Simulation summary

Ca2LaCu2GaO7 in Ima2 was studied in r2SCAN meta-GGA, where its mean spins with what they induce (Cu) equals 0.64 μB.
Within r2SCAN+rVV10, RuS2(100) on a Si(110) substrate, coincidence cell 2 is found to have a work of separation of 2.16 J/m², a shortest distance across of 2.20 Å and an interface dipole of -0.520 eV.
Within PET-MAD-S 1.6 (machine-learned potential), RhCu4Al5 in P4/m is found to have a formation energy of -0.41 eV/atom.
Mg4ZrTa3N8 in No. 166 was studied in r2SCAN meta-GGA, where its mean Bader basin volume (Mg) equals 4.7 Å³, its mean Bader basin volume (Zr) equals 10.3 Å³, its mean Bader basin volume (Ta) equals 10.4 Å³ and its mean Bader basin volume (N) equals 13.7 Å³.
Within r2SCAN meta-GGA, VSbO4 in C2/c is found to have a density of 4.94 g/cm³ and a cohesive energy of 5.11 eV/atom. In experiments on VSbO4 (P42/mnm), the density is 5980 kg/m³.
Within r2SCAN+U, uranium(III) oxide in No. 164 is found to have a shear modulus of 60 GPa and a Young's modulus of 155 GPa.
Within r2SCAN+rVV10, M-antimony(III) oxide fluoride is found to have a bulk over shear modulus of 1.56, a longitudinal sound speed of 3.19 km/s, a transverse sound speed of 1.88 km/s, a mean sound speed of 2.08 km/s, a Debye temperature of 245 K and a minimum lattice thermal conductivity of 0.61 W/(m K).
Within r2SCAN meta-GGA, BaNi2In2 in No. 12 is found to have a states at the Fermi level per eV per atom of its element (Ba 5d) of 0.35, a states at the Fermi level per eV per atom of its element (Ni 3d) of 0.70, a states at the Fermi level per eV per atom of its element (In 5s) of 0.068 and a states at the Fermi level per eV per atom of its element (In 5p) of 0.45.